First-principles data

NiPt₁₂Re₃ in P4/mmm was studied in DFT (PBEsol) (remark: another spin order may be lower), where its magnetic moment equals 0.76 μB/formula unit. Within r²SCAN+rVV10, MgGaSbSe in Pmn21 is found to have a magnetic moment of 0.00 μB/formula unit. Within r²SCAN+U, SrCr2O4 in Pmmn is found to have a magnetic moment of 0.00 μB/formula unit. Zr4CoAg in P4/mmm was studied in WC (remark: other calculations of this phase find no net moment), where its magnetic moment equals 0.70 μB/formula unit.